r²SCAN predicts that ordered Sr0.5Ca0.5PbTe0.5S1.5 (#6) (on the lattice of SrCaSn2TeS3) has a lowest optical phonon at the zone centre (negative if imaginary) of 33.72 cm⁻¹, a mean electronic relative permittivity of 7.002 and a long-wavelength refractive index (mean over directions) of 2.646.

rVV10 gives Sc2Ge (#164) a lowest optical phonon at the zone centre (negative if imaginary) of 170.6 cm⁻¹.

GGA-PBEsol predicts that CdSbO2Cl (#11) has a lowest optical phonon at the zone centre (negative if imaginary) of 68.55 cm⁻¹, a mean electronic relative permittivity of 4.835 and a long-wavelength refractive index (mean over directions) of 2.199.

SevenNet-l3i5 (machine-learned potential) gives Ti3TaCN3 (P4/mmm) a lowest optical phonon at the zone centre (negative if imaginary) of 131.5 cm⁻¹.

GGA-PBEsol predicts that Cs2AuCuSe2 (#12) has a lowest optical phonon at the zone centre (negative if imaginary) of 22.99 cm⁻¹, a mean electronic relative permittivity of 4.916 and a long-wavelength refractive index (mean over directions) of 2.217.

GGA-PBEsol predicts that AgTaO3 (#12) (+1.6% biaxial strain in the (010) plane, other dimensions held) has a lowest optical phonon at the zone centre (negative if imaginary) of 40.37 cm⁻¹, a mean electronic relative permittivity of 5.071 and a long-wavelength refractive index (mean over directions) of 2.252.

rVV10 predicts that Mo3SSe4Te (#8) (-3.6% biaxial strain in the (100) plane) has a lowest optical phonon at the zone centre (negative if imaginary) of 80.70 cm⁻¹.

GGA-PBEsol gives SrRhSn (#129) a lowest optical phonon at the zone centre (negative if imaginary) of 79.53 cm⁻¹, a resistivity from phonons at 300 K (in the basal plane) of 32.46 μΩ cm, a resistivity from phonons at 300 K (along c) of 35.09 μΩ cm, an electron-phonon coupling constant λ of 0.317 and an electrons' mean free path at 300 K of 6.292 nm.

r²SCAN gives Mn2SiSe4 (#65) a lowest optical phonon at the zone centre (negative if imaginary) of 82.03 cm⁻¹.

SevenNet-l3i5 (machine-learned potential) predicts that SnIrF6 (#148) has a lowest optical phonon at the zone centre (negative if imaginary) of 71.86 cm⁻¹.

r2SCAN+D3(BJ) gives ZnV2O6 (#38) (at 8 GPa) a lowest optical phonon at the zone centre (negative if imaginary) of -102.7 cm⁻¹, a mean electronic relative permittivity of 4.065 and a long-wavelength refractive index (mean over directions) of 2.016.

GGA-PBEsol predicts that AlBNAs (#25) has a lowest optical phonon at the zone centre (negative if imaginary) of 185.4 cm⁻¹.

HSE gives ordered Si0.5Ge0.5O2 (#1) (at 2 GPa) a lowest optical phonon at the zone centre (negative if imaginary) of 66.30 cm⁻¹.

r²SCAN gives Mg2Si (#225) (+2% biaxial strain in the (111) plane) a lowest optical phonon at the zone centre (negative if imaginary) of 253.3 cm⁻¹.

GGA-PBEsol gives hexagonal Pd2Ge (#189) (+3.6% shear strain between [0001] and [11-20]) a lowest optical phonon at the zone centre (negative if imaginary) of 60.96 cm⁻¹.

rVV10 predicts that ScSnSbTe4 (#160) has a lowest optical phonon at the zone centre (negative if imaginary) of 31.33 cm⁻¹.